First-principles data

Calculations on C2 F4 in P2₁/c, No. 14 (under 2 GPa pressure) with HSE06+D3 yield an electron effective mass of 1.47 m0.